Computed values

GaAl2N3 in I4/mmm, -2.25% biaxial strain in the (100) plane, other dimensions held / CHGNet 0.3.0 (machine-learned potential) / energy relative to the unstrained structure: 16.07 meV per atom / mean in-plane stress σ_∥ (positive = tensile): -12.76 GPa
B3 AlP, biaxial ε_∥ = +0.5%, (001) plane / GFN1-xTB (tight binding) / energy relative to the unstrained structure: 0.350 meV per atom / mean in-plane stress σ_∥ (positive = tensile): 0.494 GPa
Ge2Si3 in Imm2, orthorhombic, under uniaxial strain of +1% in the [001] direction, other dimensions fixed / Tersoff (force field) / energy relative to the unstrained structure: 0.922 meV per atom / uniaxial tensile stress (negative in compression): 1.392 GPa
ScInAlN3 in P3m1, trigonal, biaxial ε_∥ = +0.5%, (0001) plane / WC / energy relative to the unstrained structure: 0.728 meV per atom / mean in-plane stress σ_∥ (positive = tensile): 2.425 GPa
TiSiC2 in P-4m2, tetragonal, biaxial ε_∥ = -2%, (110) plane / PET-OMat-S (machine-learned potential) / energy relative to the unstrained structure: 5.542 meV per atom / mean in-plane stress σ_∥ (positive = tensile): -3.945 GPa
zinc-blende CdTe in F-43m, +0.5% biaxial strain in the (001) plane / bond-order (force field) / energy relative to the unstrained structure: 0.253 meV per atom / mean in-plane stress σ_∥ (positive = tensile): 0.238 GPa
InGa2AlO6 in Cm, monoclinic, [010] axis strained uniaxially by +1% / SevenNet-l3i5 (machine-learned potential) / energy relative to the unstrained structure: 0.822 meV per atom / uniaxial tensile stress (negative in compression): 2.287 GPa
alpha-B6O, biaxial ε_∥ = -2%, (0001) plane / LAK / energy relative to the unstrained structure: 14.53 meV per atom / mean in-plane stress σ_∥ (positive = tensile): -15.81 GPa
MoPt2-type VPt2, biaxial ε_∥ = -1.2%, (100) plane / PET-OMat-S (machine-learned potential) / energy relative to the unstrained structure: 5.737 meV per atom / mean in-plane stress σ_∥ (positive = tensile): -5.224 GPa
CaMg2As2 in P-3m1, trigonal, biaxial ε_∥ = +1.5%, (0001) plane / PET-MAD-S 1.6 (machine-learned potential) / energy relative to the unstrained structure: 3.923 meV per atom / mean in-plane stress σ_∥ (positive = tensile): 1.742 GPa
AlBNAs in R3m, rhombohedral, under biaxial strain of +2.4% in the (10-10) plane, other dimensions fixed / DFT (r2SCAN) / energy relative to the unstrained structure: 17.12 meV per atom / mean in-plane stress σ_∥ (positive = tensile): 8.862 GPa
hexagonal CdS, under biaxial strain of +1.5% in the (0001) plane, other dimensions fixed / PBE+D3(BJ) / energy relative to the unstrained structure: 4.727 meV per atom / mean in-plane stress σ_∥ (positive = tensile): 1.999 GPa
KLaSn2O6 in P4/mmm, +0.8% biaxial strain in the (001) plane / PET-OMat-S (machine-learned potential) / energy relative to the unstrained structure: 1.528 meV per atom / mean in-plane stress σ_∥ (positive = tensile): 2.174 GPa
antifluorite Rb2Se in Fm-3m, cubic, biaxial ε_∥ = -2.25%, (001) plane / DFT (r2SCAN) / energy relative to the unstrained structure: 3.969 meV per atom / mean in-plane stress σ_∥ (positive = tensile): -0.644 GPa
GaInPSb in Pmm2, orthorhombic, biaxial ε_∥ = +1%, (001) plane / DFT (PBE) / energy relative to the unstrained structure: 1.317 meV per atom / mean in-plane stress σ_∥ (positive = tensile): 0.772 GPa
cubic Li3Bi, biaxial ε_∥ = +1.2%, (001) plane / CHGNet 0.3.0 (machine-learned potential) / energy relative to the unstrained structure: -0.170 meV per atom / mean in-plane stress σ_∥ (positive = tensile): -0.178 GPa
rocksalt SrTe in Fm-3m, cubic, [001] axis strained uniaxially by -2% / PET-MAD-S 1.6+D3(BJ) (machine-learned potential) / energy relative to the unstrained structure: 4.181 meV per atom / uniaxial tensile stress (negative in compression): -1.921 GPa
Sn3Ge8Si3 in Cm, +2.25% uniaxial strain along [001], other dimensions held / GFN1-xTB (tight binding) / energy relative to the unstrained structure: 3.995 meV per atom / uniaxial tensile stress (negative in compression): 2.143 GPa
AlSb, biaxial ε_∥ = +1.5%, (001) plane / PBE+SOC / energy relative to the unstrained structure: 3.217 meV per atom / mean in-plane stress σ_∥ (positive = tensile): 1.123 GPa
alpha-GeTe in R3m, rhombohedral, biaxial ε_∥ = -1.2%, (0001) plane / PET-OMAD-S (machine-learned potential) / energy relative to the unstrained structure: 1.699 meV per atom / mean in-plane stress σ_∥ (positive = tensile): -0.890 GPa
InAlN2 in P3m1, trigonal, biaxial ε_∥ = +0.8%, (0001) plane / DFT (r2SCAN) / energy relative to the unstrained structure: 1.638 meV per atom / mean in-plane stress σ_∥ (positive = tensile): 2.584 GPa
Ga2AlP2Sb in Imm2, orthorhombic, biaxial ε_∥ = -1.5%, (001) plane / CHGNet 0.3.0 (machine-learned potential) / energy relative to the unstrained structure: 1.717 meV per atom / mean in-plane stress σ_∥ (positive = tensile): -0.753 GPa
KO3Br in R3m, +2.4% biaxial strain in the (0001) plane / PET-OMat-S (machine-learned potential) (remark: doubtful: it relaxed to a cell whose proportions differ from the given one's by over 8%) / energy relative to the unstrained structure: 2.449 meV per atom / mean in-plane stress σ_∥ (positive = tensile): 0.830 GPa
LiI in P63mc, +4.5% shear strain between [11-20] and [0001] / DFT (PBEsol) / energy relative to the unstrained structure: 0.859 meV per atom / shear component of the stress tensor: 0.190 GPa
GaAlN2 in P4/mmm, tetragonal, biaxial ε_∥ = +1.2%, (001) plane / PBEsol+D3 / energy relative to the unstrained structure: 3.418 meV per atom / mean in-plane stress σ_∥ (positive = tensile): 5.046 GPa
hexagonal GaP, biaxial ε_∥ = +3%, (11-20) plane / PBE+D3(BJ) / energy relative to the unstrained structure: 20.19 meV per atom / mean in-plane stress σ_∥ (positive = tensile): 5.104 GPa
zincblende SiGe in F-43m, cubic, under biaxial strain of -2.4% in the (001) plane, other dimensions fixed / GFN1-xTB (tight binding) / energy relative to the unstrained structure: 15.63 meV per atom / mean in-plane stress σ_∥ (positive = tensile): -4.769 GPa
Li3Sb in Fm-3m, cubic, [111] axis strained uniaxially by +0.5% / DFT (PBEsol) / energy relative to the unstrained structure: 0.094 meV per atom / uniaxial tensile stress (negative in compression): 0.496 GPa
CoNiSi2 in P4/mmm, tetragonal, biaxial ε_∥ = -3.6%, (100) plane / PET-OMat-S (machine-learned potential) / energy relative to the unstrained structure: 6.921 meV per atom / mean in-plane stress σ_∥ (positive = tensile): -2.396 GPa
B1 PbTe, biaxial ε_∥ = +0.75%, (001) plane / GFN1-xTB (tight binding) / energy relative to the unstrained structure: 3.242 meV per atom / mean in-plane stress σ_∥ (positive = tensile): 2.208 GPa
HgZnS2 in R3m, rhombohedral, biaxial ε_∥ = +2%, (0001) plane / PBE+D3(BJ) / energy relative to the unstrained structure: 4.996 meV per atom / mean in-plane stress σ_∥ (positive = tensile): 1.942 GPa
MgGeN2 in P3m1, trigonal, biaxial ε_∥ = -3%, (0001) plane / PBE+D3 / energy relative to the unstrained structure: 23.25 meV per atom / mean in-plane stress σ_∥ (positive = tensile): -10.61 GPa